V3WB4 [Pmm2] was studied in GGA-PBE, where its conventional cell volume equals 75.52 Å³ and its number of formula units Z equals 1.

Within r2SCAN+D4, SbSiAsO6 [P312] is found to have a volume of the conventional unit cell of 97.47 Å³ and a number of formula units Z of 1.

Within OFR2, RuAgZnSn [F-43m] is found to have a unit-cell volume (Z = 4) of 256.1 Å³ and a volume per atom of 16.01 Å³.

V2Au [C2/m] was studied in MS0, where its conventional cell volume equals 172.6 Å³, its number of atoms in the cell equals 12 and its volume per atom equals 14.38 Å³.

Within optPBE-vdW, Mg2Hf2Pt4SbAs3 [C2] is found to have a unit cell volume of 489.2 Å³ and a number of formula units Z of 2.

Within LDA, Ca2MgO3 [P-3m1] is found to have a unit-cell volume of 70.10 Å³, a number of atoms in the cell of 6 and a volume per atom of 11.68 Å³.

Within GGA-PBEsol, YTaO4 [P21] is found to have a cell volume V of 140.5 Å³ and a number of atoms in the cell of 12.

Within LDA, GaAl4As3Sb2 [R3m] is found to have a conventional cell volume (hexagonal axes) of 737.8 Å³ and a number of formula units Z of 3.